r²SCAN+U+rVV10 gives monoclinic MoFrCl₆ [C2/c] an energy above hull (E_hull) of 3 meV per atom, a density of 3.88 g/cm³ and a formation enthalpy with spin-orbit coupling of -1.306 eV per atom.
DFT-HSE06 gives TlTcHBr6 [P1] a theoretical minimum direct band gap of 2.28 eV.